DFT results

AuIn2 (R-3m) / r2SCAN / total spin moment per formula unit: 0.00 μB
VIrGa (P-62m, #189) / r2SCAN / total spin moment per formula unit: 0.00 μB
BiCd<sub>2</sub>O<sub>2</sub>(AsO<sub>4</sub>) (Cmc2<sub>1</sub>, #36) / r2SCAN+rVV10 / total spin moment per formula unit: 0.00 μB
Li3TaO4 (Pnma) / r2SCAN / total spin moment per formula unit: 0.00 μB
gadolinium oxyfluoride (GdOF) (I4/m, #87) / r2SCAN / total spin moment per formula unit: 0.00 μB
Ag<sub>4</sub>Ni<sub>4</sub>Bi (I4/mmm, #139) / HSE06 (remark: another spin order may be lower) / total spin moment per formula unit: 4.05 μB
Nb<sub>2</sub>Ni<sub>8</sub>InBi<sub>2</sub> (I4/mmm, #139) / r2SCAN / total spin moment per formula unit: 0.00 μB
CuSi6P3 (Imm2) / r2SCAN / total spin moment per formula unit: 0.00 μB
Rh2Be17 (P-6m2) / PBE / total spin moment per formula unit: 0.00 μB
iron pyroborate (Fe<sub>2</sub>B<sub>2</sub>O<sub>5</sub>) (P-1, #2) / vdW-DF2 (remark: in its own antiferromagnetic order) / total spin moment per formula unit: 0.00 μB
Na<sub>2</sub>OH<sub>6</sub>F<sub>6</sub> (P2<sub>1</sub>/c, #14) / HSE06+D3 / total spin moment per formula unit: 0.00 μB
γ′-tetracobalt nitride / LDA / total spin moment per formula unit: 5.99 μB